First-principles data

La2Ni4GeP3 in P4mm was studied in r²SCAN, with a core hole, where its mean Ni 2p3/2 core-level binding energy from core-hole calculations equals 852.58 eV and its site-to-site spread in Ni 2p3/2 binding energy (max − min) equals 0.04 eV.